[r²SCAN+rVV10] monoclinic Hg(PF6)Cl [C2]: energy above hull = 0.0 meV/atom, cohesive energy = 3.52 eV/atom, density = 4.89 g/cm³, formation energy with spin-orbit coupling = -2.303 eV/atom